{"compound": "Ba2AgAu4Sb3", "space_group": "P-4m2", "method": "GGA-PBEsol", "cell volume V (Z = 1) [Å³]": 251.2}
{"compound": "Ti4Cr2Ge5", "space_group": "Ibam", "method": "r²SCAN", "volume of the conventional unit cell [Å³]": 665.7, "number of formula units Z": 4, "volume per atom [Å³]": 15.13}
{"compound": "La2Fe6Co6P7", "space_group": "P-6", "method": "r²SCAN", "unit-cell volume [Å³]": 266.5, "number of formula units Z": 1}
{"compound": "Fe3Se", "space_group": "Cmcm", "method": "HISS", "unit cell volume [Å³]": 254.9, "number of atoms in the cell": 16}
{"compound": "NbNiCuAl", "space_group": "F-43m", "method": "r2SCAN+rVV10", "volume of the conventional unit cell (16 atoms) [Å³]": 214.8, "volume per atom [Å³]": 13.42}
{"compound": "Ca2Ni3AlSi4", "space_group": "P-4m2", "method": "r²SCAN", "unit cell volume [Å³]": 155.8, "number of formula units Z": 1, "volume per atom [Å³]": 15.58}
{"compound": "AgScP2O7", "space_group": "C2", "method": "r²SCAN", "unit cell volume [Å³]": 266.0, "number of atoms in the cell": 22}
{"compound": "YSc3P4", "space_group": "Pm-3m", "method": "r²SCAN", "volume of the unit cell [Å³]": 159.7, "number of atoms in the cell": 8}
{"compound": "Ba3Ti2O7", "space_group": "I4/mmm", "method": "r²SCAN", "conventional cell volume (24 atoms) [Å³]": 342.2}
{"compound": "ordered PbTe0.25Se0.75", "space_group": "C2/m", "method": "GGA-PBE", "unit cell volume (16 atoms) [Å³]": 510.0}
{"compound": "CdHfNSb", "space_group": "P3m1", "method": "GGA-PBE", "conventional cell volume [Å³]": 100.6, "number of formula units Z": 1}
{"compound": "wurtzite AlP", "space_group": "P63mc", "method": "GFN1-xTB (tight binding)", "conventional cell volume [Å³]": 86.02, "number of formula units Z": 2}
{"compound": "fcc Ti", "method": "GGA-PBEsol", "unit-cell volume [Å³]": 66.59, "number of atoms in the cell": 4}
{"compound": "CdS", "space_group": "P63/mmc", "method": "PBE+D3(BJ)", "conventional cell volume [Å³]": 80.70, "number of atoms in the cell": 4}
{"compound": "LaZrNi2Ge2", "space_group": "P-3m1", "method": "r²SCAN", "volume of the unit cell (6 atoms) [Å³]": 110.3}
{"compound": "GdAu2Si2", "space_group": "P4/nmm", "method": "BEEF-vdW", "unit-cell volume [Å³]": 194.2, "number of atoms in the cell": 10, "volume per atom [Å³]": 19.42}
{"compound": "MgCaSe2", "space_group": "R3m", "method": "PET-OMat-S (machine-learned potential)", "unit-cell volume (hexagonal axes) [Å³]": 375.7, "number of atoms in the cell": 12, "volume per atom [Å³]": 31.31}
{"compound": "Sr3SnO4", "space_group": "Amm2", "method": "DFT-LDA", "cell volume (16 atoms) [Å³]": 259.5}
{"compound": "CoHf2O5", "space_group": "P63/mmc", "method": "r2SCAN+U", "cell volume [Å³]": 180.3, "number of formula units Z": 2}
{"compound": "Lu4SnC2Sb", "space_group": "P-6m2", "method": "GGA-PBEsol", "unit cell volume [Å³]": 157.9, "number of formula units Z": 1}
{"compound": "BaSr3Sn2O8", "space_group": "Amm2", "method": "r²SCAN", "cell volume [Å³]": 429.0, "number of formula units Z": 2}
{"compound": "NiPdTl12", "space_group": "I4/mmm", "method": "HSE", "unit cell volume [Å³]": 766.4, "number of atoms in the cell": 28}
{"compound": "rhombohedral LaAlO3", "method": "GGA-PBEsol", "unit cell volume (hexagonal axes) [Å³]": 328.8, "number of atoms in the cell": 30}
{"compound": "Mg2SiO4", "space_group": "P1", "method": "r²SCAN", "unit cell volume (Z = 3) [Å³]": 265.0}
{"compound": "BaAg2SiTe2S2", "space_group": "C2", "method": "r2SCAN+rVV10", "unit-cell volume (16 atoms) [Å³]": 434.7}
{"compound": "NiGe2", "space_group": "Pnnm", "method": "DFT-LDA", "cell volume V (6 atoms) [Å³]": 87.57, "volume per atom [Å³]": 14.59}
{"compound": "Mo2Al3", "space_group": "I4/mmm", "method": "r²SCAN", "unit-cell volume [Å³]": 152.7, "number of formula units Z": 2, "volume per atom [Å³]": 15.27}
{"compound": "IrSiSe", "space_group": "P21/c", "method": "r²SCAN", "cell volume V (12 atoms) [Å³]": 208.2}
{"compound": "B2 TiOs", "space_group": "Pm-3m", "method": "vdW-DF-cx", "unit cell volume [Å³]": 28.82, "number of formula units Z": 1}
{"compound": "cubic perovskite CaSnO3", "space_group": "Pm-3m", "method": "rigid-ion Morse (force field)", "conventional cell volume [Å³]": 64.70, "number of formula units Z": 1}
{"compound": "PbGe3Te4", "space_group": "R-3m", "method": "r²SCAN", "unit-cell volume (hexagonal axes, Z = 3) [Å³]": 685.4, "volume per atom [Å³]": 28.56}
{"compound": "WSSe", "space_group": "Cm", "method": "PBE+D3(BJ)", "unit cell volume (Z = 8) [Å³]": 446.3}